Computed values

Within r2SCAN+rVV10 with HSE06 band edges, the tetragonal GeO2 (110)/rhombohedral RbLaO2 (0001) heterojunction is found to have a valence band step from RbLaO2 to GeO2 of -3.24 eV and a conduction band step from RbLaO2 to GeO2 of -4.23 eV.

Within r2SCAN, Rh2MnSb (I4/mmm) is found to have a principal component of the electric field gradient at the rhodium site of 1.79 ×10²¹ V/m², an asymmetry parameter η of the Rh EFG tensor of 0.00, a principal component of the electric field gradient at the manganese site of -2.21 ×10²¹ V/m², an asymmetry parameter η of the Mn EFG tensor of 0.00, a Mn quadrupolar coupling constant C_Q (absolute value) of 17.6 MHz and a Mn NQR frequency ν_NQR (highest line) of 5.29 MHz.

Within r2SCAN, InKO6Te2 (Pnma, #62) is found to have an In quadrupolar coupling constant C_Q (absolute value) of 32.2 MHz and an In NQR frequency ν_NQR (highest line) of 4.99 MHz.

Within DD-r2SCANH, a substitutional Ba impurity at the K site (site 2 of 2) in Cl6CsInK2 (R3, #146) (1/6 substitution) is found to have a theoretical energy separation between the highest filled and lowest empty states of 3.447 eV, a net spin magnetic moment per cell of 1 μ_B and a maximum atom-resolved spin moment of 0.503 μ_B.

Mg2InTaN4 (I-42m) was studied in r2SCAN, where its Fröhlich coupling constant α for electrons equals 1.15, its electron polaron binding energy equals 91 meV and its average longitudinal optical (LO) phonon energy equals 78 meV.

Au2InRh (I-4m2, #119) was studied in r2SCAN, where its average Bader volume of Au equals 18.4 Å3, its average Bader volume of Rh equals 16.8 Å3 and its average Bader volume of In equals 14.5 Å3.

Within r2SCAN, PPrS4 (I4_1/acd, #142) is found to have a m* of holes parallel to the (001) plane of 2.8 m0 and a c-axis hole mass m_h,c of 1.8 m0.

Be8Fr6O11 (P-1, #2) was studied in r2SCAN, where its average Bader volume of Fr equals 37.3 Å3, its average Bader volume of Be equals 1.6 Å3 and its average Bader volume of O equals 17.8 Å3.

Within rigid-ion Morse (force field), ordered Sn0.75Ge0.25O2 (Pmmm, #47) (-0.5% biaxial strain parallel to (010)) is found to have a V/N of 11 Å³ per atom.

AlB8TaTi2 (P6/mmm, #191) was studied in PET-OMAD-S (machine-learned potential), where its V/N equals 9 Å³ per atom.

Mg3Au (Pmmn) was studied in r2SCAN, where its ΔH_f equals -0.4 eV per atom.

Within r2SCAN, C49 hafnium disilicide (Cmcm, #63) is found to have a Hf 5d electron count per atom (filled states) of 3.5, a DOS-weighted average of E − E_F over occupied Hf 5d states of -3.51 eV, a Si 3p electron count per atom (filled states) of 2.8 and a DOS-weighted average of E − E_F over occupied Si 3p states of -4.45 eV.

C4MoTi2Zr2 (Cm, #8) was studied in PET-MAD-S 1.6 (machine-learned potential), where its V/N equals 12 Å³ per atom.

Within r2SCAN, MgRhCuAg (F-43m) is found to have a Rh 4d partial density of states at the Fermi level per eV per Rh atom of 0.31, a Cu 3d partial density of states at the Fermi level per eV per Cu atom of 0.11 and an Ag 4d partial density of states at the Fermi level per eV per Ag atom of 0.020.

MoSe8WZr2 (Pm, #6) (SL with (m, n) = (1, 1)) was studied in r2SCAN+D3(BJ), where its V/N equals 22 Å³ per atom.

AuC2Nb4Si (P-6m2, #187) was studied in HSE06, where its density of electronic states g(E) within roughly 0.2 eV on either side of the Fermi level equals 0.338 states/eV per atom.

Within r2SCAN, Mg5Y (P6/mmm, #191) is found to have an Y 4d partial density of states at the Fermi level per eV per Y atom of 1.44.

Within r2SCAN, BaC2CaO6 (P2_1/m, #11) is found to have a ΔH_f of -2.5 eV per atom.

AgGe2LaPd (I-4m2, #119) was studied in r2SCAN, where its shear modulus equals 45.4 GPa, its Young's modulus equals 119 GPa, its Poisson's ratio equals 0.31, its crystallographic density D_x equals 8.23 g/cm3, its bulk modulus (K) equals 102 GPa and its universal elastic anisotropy (A_U) equals 0.31.

Within r2SCAN, Co2GeMn (P4/mmm, #123) is found to have a shear modulus of 104 GPa, a Young's modulus of 267 GPa, a Poisson's ratio of 0.29, a crystallographic density D_x of 8.79 g/cm3, a bulk modulus (K) of 208 GPa and a universal elastic anisotropy (A_U) of 0.81.

Within HSE06, ferric borate (Pnma, #62) is found to have a theoretical direct band gap of 3.56 eV.

Fe3Mn4S7 (Pmmn, #59) was studied in r2SCAN, where its maximum local magnetic moment equals 3.87 μ_B and its μ_0M equals 0.00 T.

the monoclinic CuNbO3 (021)/tetragonal NaMgAs (101) heterojunction was studied in r2SCAN+rVV10 with HSE06 band edges, where its valence band step from NaMgAs to CuNbO3 equals -1.64 eV and its conduction band step from NaMgAs to CuNbO3 equals -1.16 eV.

K2PaTeO6 (P4mm) was studied in r2SCAN, where its Pa 6d partial density of states at the Fermi level per eV per Pa atom equals 0.024, its Pa 5f partial density of states at the Fermi level per eV per Pa atom equals 0.21, its Te 5s partial density of states at the Fermi level per eV per Te atom equals 0.30, its Te 5p partial density of states at the Fermi level per eV per Te atom equals 0.089 and its O 2p partial density of states at the Fermi level per eV per O atom equals 0.11.

Within r2SCAN, RhSnTi (P-62m, #189) is found to have a μ_0M of 0.072 T and a spin polarization ratio at the Fermi level of 63 %.

Pt4Ru2W (C2/m, #12) was studied in r2SCAN, where its V/N equals 15 Å³ per atom.

P63/mcm Hf5Si3(0001) on R-3m Bi3Se4(0001) was studied in r2SCAN+rVV10, where its ideal work of separation equals 3.28 J m⁻², its shortest nearest-neighbor distance across the interface equals 2.67 Å and its ΔΦ (Hf5Si3 relative to Bi3Se4) equals -2.07 eV.

Cs3PrSe6Sm2 (C2/m, #12) was studied in r2SCAN+rVV10, where its effective mass of electrons equals 0.49 m0.

InLaPdPt (R3m, #160) was studied in r2SCAN, where its perceptual lightness L* equals 73, its CIELAB red-green coordinate a* equals 0.00, its CIE 1976 b* coordinate equals 4 and its CIELAB chroma equals 4.

Pt2S3 (R-3m) was studied in r2SCAN+rVV10 (remark: metallic, and in good metals electrons carry most of the heat), where its B/G equals 1.52, its P-wave velocity V_P equals 3.53 km/s, its shear-wave speed c_s equals 2.09 km/s, its mean sound velocity v_m equals 2.32 km/s, its Debye temperature T_D equals 263 K and its κ_ph,min equals 0.63 W/mK.

A substitutional Sn impurity at the Al site (site 1 of 4) in Al7AsP6 (Imm2, #44) (1/14 substitution) was studied in MS-B86bl, where its theoretical widest DOS gap near the Fermi level E_F equals 1.712 eV and its theoretical energy separation between the highest filled and lowest empty states equals 0.000 eV.

Within r2SCAN, Ga2Al4P3Sb3 (P3m1) is found to have a frequency of the lowest Γ-point optical mode (negative values denote imaginary frequencies) of 37.74 cm-1, a mean phonon thermal conductivity κ_ph at a temperature of 300 K of 18.72 W/mK, a lattice thermal conductivity perpendicular to the c axis at room temperature of 22.54 W/mK and an average lattice thermal conductivity of the isotopically pure crystal at room temperature of 19.03 W/mK.